First-principles data

When Bi2Hg3S2Cl8 (space group C2/m) is calculated with optB86b-vdW, the ΔHf is -0.86 eV atom⁻¹. When Tl2SCl6 (space group Fm-3m) is calculated with DFT-PBEsol (remark: without LO-TO splitting), the highest Γ-point phonon frequency is 341 1/cm. When Nb3Mn5Co3Al (space group P3m1) is calculated with DFT-r2SCAN, the magnetization M is 0.00 μB per atom. We ran DFT-r2SCAN on Ba4Pt5P5 (space group Cmcm) and found that its worst-axis ρ0λ is 47.3 ×10⁻¹⁶ Ω m². We ran r2SCAN shifted to the HSE06 gap on SrYGa3O7 (space group Cmm2) and found that its direct absorption edge (α = 1 μm⁻¹) is 5.01 eV, its computed E_onset − Eg is 0.03 eV, its direct absorption edge (α = 10 μm⁻¹) is 5.77 eV, its optical absorption coefficient for vertical transitions at a wavelength of 589 nm is 0.00 per μm and its ideal solar cell efficiency η (thickness L = 0.5 μm, direct absorption) is 0.0 %. When Ni2Al3 (space group I4/mmm) is calculated with DFT-HSE06, the computed energy gap is 0.00 eV. We ran r2SCAN+rVV10 on BaSrMgP2 (space group Cmc21) and found that its nearest-neighbour Mg–P distance is 2.60 Å, its nearest-neighbour Sr–P distance is 2.98 Å and its nearest-neighbour Ba–P distance is 3.12 Å. When BiPtTeO6 (space group P-31c) is calculated with DFT-r2SCAN (remark: metallic, and in good metals electrons carry most of the heat), the bulk/shear modulus ratio is 2.72, the vl is 4.96 km/s, the speed of sound (transverse waves) is 2.46 km/s, the mean acoustic wave velocity is 2.76 km/s, the Debye temperature (ΘD) is 343 K and the lower limit of lattice thermal conductivity is 0.96 W/m-K.